Simulation summary

r2SCAN+SOC gives D03 Fe3Ga in #225 a magnetic moment of 7.68 μB/formula unit.